DFT results

[DFT (LDA)] Mg2NbSb3 (magnesium niobium antimonide) (space group Cmcm): unit-cell volume (24 atoms) = 561.5 Å³
[DFT-r2SCAN] Ga2SSe2 (space group Immm): unit-cell volume (10 atoms) = 208.4 Å³
[DFT (LDA)] D022 NbAl3 (space group I4/mmm): unit-cell volume = 122.5 Å³, number of atoms in the cell = 8
[DFT-r2SCAN] intermetallic La23Mg4Rh7 (space group P63mc): cell volume V = 2089 Å³, number of formula units Z = 2
[PET-OMAD-S+D3(BJ) (machine-learned potential)] BaTeBr (space group Immm): unit cell volume (12 atoms) = 417.8 Å³, volume per atom = 34.82 Å³
[DFT-PBEsol] Al4As3Sb (space group P-4m2): conventional cell volume = 194.9 Å³, number of formula units Z = 1
[r²SCAN+rVV10] SnV2O6 (tin vanadium oxide) (space group P-31m): cell volume (9 atoms) = 92.79 Å³, volume per atom = 10.31 Å³
[DFT-PBEsol] Ba4BiTeSBr (space group I-4m2): unit cell volume = 620.8 Å³, number of atoms in the cell = 16, volume per atom = 38.80 Å³
[DFT-PBEsol] Nb3Hf2VGeSi2 (space group Amm2): cell volume V = 297.9 Å³, number of formula units Z = 2, volume per atom = 16.55 Å³
[DFT-PBEsol] intermetallic AuCu5Sn6 (space group P-3m1): unit cell volume (Z = 1) = 227.7 Å³
[PET-OMat-S+D3(BJ) (machine-learned potential)] Hg5S2Se2Te (space group R3m): cell volume V (hexagonal axes) = 873.8 Å³, number of formula units Z = 3
[OFR2] Mg2CdZnSe4 (magnesium cadmium zinc selenide) (space group Amm2): conventional cell volume = 406.7 Å³, number of formula units Z = 2